DFT results

Within GGA-PBEsol, Mo10Nb3TiTa2 [#38] is found to have a unit cell volume (Z = 2) of 509.8 Å³.
Within LDA, copper(I) gallium oxide (CuGaO2) [#99] is found to have a unit cell volume of 46.33 Å³ and a number of atoms in the cell of 4.